DFT results

A-site-ordered perovskite LaCu3Fe4O12; r2SCAN meta-GGA; cell volume 396.0 Å³; number of atoms in the cell 40
Sr4Ir4Ga2SiGe (No. 107); DFT (PBEsol); cell volume (24 atoms) 541.1 Å³
alpha-MgCl2; DFT-LDA; cell volume (hexagonal axes) 188.3 Å³; number of formula units Z 3; volume per atom 20.92 Å³
NaYUS4 (No. 74); r2SCAN+rVV10; cell volume 753.8 Å³; number of formula units Z 4
VWSi4 (C2/m); DFT (PBEsol); cell volume (Z = 2) 155.2 Å³
AuSn (No. 166); r2SCAN meta-GGA; cell volume (hexagonal axes, 6 atoms) 137.7 Å³
V10Ru (No. 12); PET-OMat-S (machine-learned potential); cell volume (Z = 2) 295.0 Å³; volume per atom 13.41 Å³
Rb2GaTiCl6 (No. 12); r2SCAN+U; cell volume 648.0 Å³; number of formula units Z 2
La8CoAg2 (No. 12); r2SCAN meta-GGA; cell volume 673.9 Å³; number of formula units Z 2; volume per atom 30.63 Å³
Li2TeO4 (No. 74); r2SCAN+rVV10; cell volume 299.0 Å³; number of formula units Z 4; volume per atom 10.68 Å³
YSn (No. 11); r2SCAN meta-GGA; cell volume (4 atoms) 110.2 Å³
RbNaMg2H6 (No. 225); r2SCAN meta-GGA; cell volume 500.4 Å³; number of formula units Z 4; volume per atom 12.51 Å³
BaSrHf2O6 (No. 121); MACE-MPA-0+D3(BJ) (machine-learned potential); cell volume (20 atoms) 283.7 Å³
HfZr2O (Cmmm); AM05; cell volume 135.8 Å³; number of atoms in the cell 8
HfTa2AlC2 (No. 194); r2SCAN meta-GGA; cell volume (Z = 2) 164.4 Å³
TlBr (No. 109); rev-vdW-DF2; cell volume 287.5 Å³; number of atoms in the cell 8
W2Ru5Cu (No. 38); MACE-MPA-0 (machine-learned potential); cell volume (Z = 2) 226.7 Å³
HfGe (No. 225); r2SCAN meta-GGA; cell volume 158.9 Å³; number of atoms in the cell 8
LiTaNCl (No. 187); PET-OMat-S (machine-learned potential); cell volume 107.6 Å³; number of atoms in the cell 8
SrYCuCoO5 (No. 99); r2SCAN+rVV10; cell volume (9 atoms) 107.7 Å³; volume per atom 11.97 Å³
KPr(CO3)2 (No. 15); r2SCAN meta-GGA; cell volume (40 atoms) 565.2 Å³
Hf3Ni4Si4 (No. 71); vdW-DF2; cell volume (Z = 2) 327.9 Å³; volume per atom 14.91 Å³
TiO2(B) (C2/m); MACE-MPA-0+D3(BJ) (machine-learned potential); cell volume (Z = 8) 290.3 Å³; volume per atom 12.10 Å³
Pt2GeO6 (No. 12); r2SCAN+rVV10; cell volume (18 atoms) 205.7 Å³
Li3LuAt6 (No. 5); r2SCAN+rVV10; cell volume 705.6 Å³; number of atoms in the cell 20
PaAu2In (No. 225); r2SCAN meta-GGA; cell volume 345.9 Å³; number of atoms in the cell 16; volume per atom 21.62 Å³
rock-salt SrS; DFT (PBEsol); cell volume (8 atoms) 212.7 Å³
ScTa3N4 (P63/mmc); r2SCAN meta-GGA; cell volume 171.7 Å³; number of formula units Z 2
ScSCl (No. 59); r2SCAN+rVV10; cell volume (6 atoms) 137.9 Å³
Co2Ni7 (No. 162); r2SCAN meta-GGA; cell volume 94.86 Å³; number of atoms in the cell 9; volume per atom 10.54 Å³
Nb2MoO8 (No. 8); MACE-MPA-0 (machine-learned potential); cell volume (Z = 2) 324.3 Å³
LiCd2AlTe4 (No. 31); r2SCAN+rVV10; cell volume (Z = 2) 513.4 Å³